Calculated properties

When the (10-10) surface of rhombohedral rhodium(III) fluoride (RhF3) (R-3c) (top layer RhF3, then RhF3, from the bulk band edges) is calculated with hybrid DFT (HSE06), the CBM depth below vacuum is 4.58 eV.
We ran hybrid DFT (HSE06) on orthorhombic BeHg2Te3 (100) (Cmc21) (6.5 Å film) and found that its CBM depth below vacuum is 3.54 eV.
When zircon-type hafnium(IV) silicate (110) (top layer 2 O, then HfSi, from the bulk band edges) is calculated with DFT (r2SCAN), the CBM depth below vacuum is 2.60 eV.
We ran hybrid DFT (HSE06) on the (10-10) surface of BaAlSiH (P3m1) (ending in AlH over Si, from the bulk band edges) and found that its CBM depth below vacuum is 4.64 eV.
We ran hybrid DFT (HSE06) on the (110) surface of orthorhombic aluminium orthovanadate (AlVO4) (Cmcm) (4.5 Å film) and found that its CBM depth below vacuum is 5.75 eV.
We ran hybrid DFT (HSE06) on monoclinic YMoN3 (110) (C2/c) (top layer half a layer of N, then Y, from the bulk band edges) and found that its CBM depth below vacuum is 3.31 eV.
We ran GAM on cubic Fr2Se (110) (Fm-3m) (6.0 Å film) and found that its CBM depth below vacuum is 1.90 eV.
We ran DFT (PBEsol) on the (100) surface of GaI2 (C2) (12.4 Å film) and found that its CBM depth below vacuum is 3.97 eV.
When orthorhombic Pb3CdS4 (100) (Imm2) (8.1 Å film) is calculated with optB88-vdW, the CBM depth below vacuum is 3.48 eV.
When trigonal Li3YAs2 (10-10) (P-3m1) (10.9 Å film) is calculated with DFT (r2SCAN), the CBM depth below vacuum is 3.50 eV.
When the (100) surface of C28H28CdCl2N8 (P-1) (ending in half a plane of H over CH, CH (out of C2H3Cl), C (out of 3 C), H, C, CH, 2 C (out of 3 C), CH2Cl (out of C2H3Cl), H, H, H, C2N2, half a plane of H and H, from the bulk band edges) is calculated with hybrid DFT (HSE06), the CBM depth below vacuum is 1.07 eV.
When monoclinic TlHfS2F (010) (P21/m) (5.5 Å film) is calculated with DFT (r2SCAN), the CBM depth below vacuum is 4.26 eV.
When cubic ordered In0.875Al0.125P (100) (F-43m) (top layer half a layer of In, then 4 P, from the bulk band edges) is calculated with r2SCAN+rVV10, the CBM depth below vacuum is 3.61 eV.
We ran r2SCAN+rVV10 on the (0001) surface of SnGeO3 (R-3) (ending in Sn over 3 O, from the bulk band edges) and found that its CBM depth below vacuum is 2.69 eV.
We ran HSEsol on the (010) surface of In3GaPAs3 (Cm) (6.3 Å film) and found that its CBM depth below vacuum is 4.47 eV.
We ran r2SCAN+D3(BJ)-ATM on orthorhombic Sr2ZnSb2 (100) (Cmc21) (9.2 Å film) and found that its CBM depth below vacuum is 2.82 eV.